| crystal | symmetry | method | result |
|---|---|---|---|
| CdGeMoO6 | #143 | r2SCAN | mass density 5.89 g/cm3; cohesive energy Ec 4.85 eV/atom |
| Y2TiSnO6 (yttrium titanium tin oxide) | #187 | r²SCAN+rVV10 | mass density 5.39 g/cm3; energy above the lowest-energy combination of other phases 274 meV/atom; cohesive energy Ec 6.49 eV/atom; N(EF) 0.19 per eV per atom |
| CrCo4Ga3 | P4/mmm | r2SCAN | mass density 8.89 g/cm3 |
| Pb3SnTe4 (lead tin telluride) | #123 | r²SCAN+rVV10 | mass density 7.73 g/cm3; energy above the lowest-energy combination of other phases 5 meV/atom; cohesive energy Ec 3.28 eV/atom |